DFT results

ScMg2Ag8 intermetallic (C2/m) was studied in DFT-r2SCAN, where its abs. cross section per particle volume (small sphere in water, 400–700 nm) equals 17 μm²/μm³ and its abs. cross section per particle volume (small sphere in water, 700–1350 nm) equals 3.4 μm²/μm³. Within DFT-r2SCAN, La2B3C2 (Cmmm) is found to have an abs. cross section per particle volume (small sphere in water, 400–700 nm) of 17 μm²/μm³ and an abs. cross section per particle volume (small sphere in water, 700–1350 nm) of 10 μm²/μm³. La4ScMg3 intermetallic (P4/mmm) was studied in DFT-r2SCAN, where its abs. cross section per particle volume (small sphere in water, 400–700 nm) equals 19 μm²/μm³ and its abs. cross section per particle volume (small sphere in water, 700–1350 nm) equals 5.1 μm²/μm³. Within r²SCAN+rVV10, PtTe5 (C2/m) is found to have an abs. cross section per particle volume (small sphere in water, 400–700 nm) of 18 μm²/μm³ and an abs. cross section per particle volume (small sphere in water, 700–1350 nm) of 2.7 μm²/μm³. the yttrium hafnium niobium nitride Y2HfNbN4 (P2/m) was studied in DFT-r2SCAN, where its abs. cross section per particle volume (small sphere in water, 400–700 nm) equals 42 μm²/μm³ and its abs. cross section per particle volume (small sphere in water, 700–1350 nm) equals 5.1 μm²/μm³. Within DFT-r2SCAN, CuSn (Cmcm) is found to have an abs. cross section per particle volume (small sphere in water, 400–700 nm) of 11 μm²/μm³ and an abs. cross section per particle volume (small sphere in water, 700–1350 nm) of 2.3 μm²/μm³. Within DFT-r2SCAN, Sr2InSn2 intermetallic (C2/m) is found to have an abs. cross section per particle volume (small sphere in water, 400–700 nm) of 12 μm²/μm³ and an abs. cross section per particle volume (small sphere in water, 700–1350 nm) of 4.6 μm²/μm³. Within DFT-r2SCAN, Sr3Ni3Cu intermetallic (Cmcm) is found to have an abs. cross section per particle volume (small sphere in water, 400–700 nm) of 20 μm²/μm³ and an abs. cross section per particle volume (small sphere in water, 700–1350 nm) of 6.7 μm²/μm³.